First-principles data

Calculations on Ag2PdBa (R-3m, #166) with PET-MAD-S 1.6 (machine-learned potential) yield a conventional cell volume (hexagonal axes, 12 atoms) of 308.4 Å³.
With PBE, we obtain for MnNaO2 (P2_1/c, #14) a conventional cell volume of 87.36 Å³, a number of formula units Z of 2 and a volume per atom of 10.92 Å³.